Formula & Symmetry & Functional & Energy per atom referenced to the R$\bar{3}$m structure [meV atom⁻¹] \\
\hline
NaBiS2 & I41/amd & DFT (PBEsol) & 22.70 \\